DFT results

* triclinic Ca(OH)I·4H₂O in P1̄, #2: r2SCAN+rVV10 m_e* at 17° from a 0.35 m_0, m_e* at 13° from the (010) plane normal 0.40 m_0, effective electron mass at 11° to the ab-plane normal 0.47 m_0
* tetragonal Ga₃InRh₄Ca₂ in P4̄m2, #115: DFT (r2SCAN) PDOS(E_F) of calcium 3d orbitals per eV per atom of Ca 0.17, PDOS(E_F) of rhodium 4d orbitals per eV per atom of Rh 0.35, PDOS(E_F) of indium 5s orbitals per eV per atom of In 0.072, PDOS(E_F) of indium 5p orbitals per eV per atom of In 0.29, PDOS(E_F) of gallium 4s orbitals per eV per atom of Ga 0.052, PDOS(E_F) of gallium 4p orbitals per eV per atom of Ga 0.32
* tetragonal ordered Zr₀.₅Ti₂.₅Mn₂ in P4/mmm, #123: DFT (r2SCAN) real part of the dielectric function at 633 nm 1.9, imaginary part of the dielectric constant at a wavelength of 633 nm 21
* Co-åkermanite (CoCa₂Si₂O₇): r2SCAN+U and HSE06 maximum thickness-shear electromechanical coupling coefficient k² 1.0 %, largest thin-film piezoelectric coefficient e_31,f 0.23 C/m2, (e_31,f²/ε)_max 0.5 GPa
* CaF2 in Fm-3m, vacancy of Ca next to a vacancy of F: hybrid DFT (HSE06) binding energy of the complex for (V(Ca)-V(F))× from V(Ca)′ + V(F)• (energy released on pairing) 1.00 eV, binding energy of the complex for (V(Ca)-V(F))′ from V(Ca)′′ + V(F)• (energy released on pairing) 1.37 eV, binding energy of the complex for (V(Ca)-V(F))′′ from V(Ca)′′ + V(F)× (energy released on pairing) 0.07 eV
* monoclinic Cd₂Mg₂Te₃Se in C2, #5, V(Mg): hybrid DFT (HSE06) (remark: further charges may be stable) transition level (2+/0) above E_v 0.50 eV, transition level (2+/0) below E_c 1.83 eV, transition level (0/2-) above E_v 0.97 eV, transition level (0/2-) below E_c 1.35 eV
* rhombohedral Mg₂GeBi in R3m, #160: r2SCAN+rVV10 resistivity–mean free path product along the worst axis 24.2 ×10⁻¹⁶ Ω m²
* orthorhombic ordered Ta₀.₇₅Nb₀.₂₅W in Pmmm, #47: PET-MAD-S 1.6 (machine-learned potential) compression modulus 178 GPa